When In3PAsSb in P3m1 is calculated with DFT-LDA, the unit cell volume is 173.2 Å³ and the number of atoms in the cell is 6.